First-principles data

- Ti6InSn (space group No. 200): r²SCAN E_above_hull 7 meV per atom, atomization energy per atom 4.48 eV per atom, total DOS at the Fermi energy 0.76 per eV per atom, Sommerfeld constant without mass enhancement 14.40 mJ/(mol K²), ρ_calc 5.89 g/cc, ΔH_f (incl. SOC) -0.265 eV per atom
- Sc2Fe3Ru (space group R-3m): r²SCAN E_above_hull 1 meV per atom, atomization energy per atom 5.00 eV per atom, total DOS at the Fermi energy 0.51 per eV per atom, Sommerfeld constant without mass enhancement 7.14 mJ/(mol K²), ρ_calc 6.55 g/cc
- Mo4FeB3 (space group No. 140): r²SCAN E_above_hull 24 meV per atom, atomization energy per atom 6.11 eV per atom, total DOS at the Fermi energy 0.47 per eV per atom, Sommerfeld constant without mass enhancement 8.80 mJ/(mol K²), ρ_calc 8.80 g/cc
- SrLa2Pd (space group No. 63): r²SCAN E_above_hull 89 meV per atom, atomization energy per atom 3.79 eV per atom, total DOS at the Fermi energy 0.89 per eV per atom, Sommerfeld constant without mass enhancement 8.40 mJ/(mol K²), ρ_calc 5.58 g/cc